When NiPdPt [#63] is calculated with r2SCAN meta-GGA, the saturation magnetisation μ_0M_s is 0.47 T and the spin polarization at the Fermi level is -66 %.
When CoO2 [Fd-3m] is calculated with r2SCAN meta-GGA, the D_calc is 4.98 g/cc, the energy relative to competing phases is 151 meV per atom, the crystal binding energy relative to isolated atoms is 4.44 eV/atom and the DOS(EF) is 0.66 per eV per atom.
When SiSeS [#46] (at T = 600 K) is calculated with r²SCAN+rVV10, the frequency below which phonons contribute 50% of κL is 59 cm^-1 and the frequency below which phonons contribute 90% of κL is 246 cm^-1.
When C₃₄H₁₈O₂₀Sr₅ [#2] is calculated with HSE06 hybrid DFT, the calculated min. direct gap is 4.66 eV and the calculated Eg^SOC is 4.66 eV.
We ran HSE06 hybrid DFT on Zr₂Ti₂PbGa [#107] and found that its enthalpy of formation is -0.43 eV/atom.
When SnP₃ [#166] is calculated with r2SCAN meta-GGA, the temperature coefficient of resistivity at 300 K is 0.38 % per K, the volume resistivity at 77 K is 3.8 μΩ-cm, the 300 K resistivity of a 8 nm line along the most conductive of the three axes is 38 μΩ-cm, the 300 K current-weighted mean free path of conduction electrons is 12 nm, the transport relaxation time τtr (Drude model, 300 K) is 13 fs and the κe (Wiedemann–Franz, 300 K) is 27 W m⁻¹ K⁻¹.
When a substitutional copper impurity at the iridium site (Cu_Ir) (14-fold site) in Mg₂Ir₅ZnB₂ [#127] (1 out of 20) is calculated with DFT (PBEsol) (remark: doubtful), the substitution energy E_sub is 0.44 eV.
We ran r2SCAN meta-GGA on Zr₂NiAu₃Al₂ [#156] (remark: metallic, and in good metals electrons carry most of the heat) and found that its bulk modulus divided by modulus of rigidity is 2.50, its P-wave velocity VP is 4.70 km/s, its S-wave velocity VS is 2.40 km/s, its average sound velocity is 2.69 km/s, its Debye temp. is 308 K and its κL,min is 0.78 W m⁻¹ K⁻¹.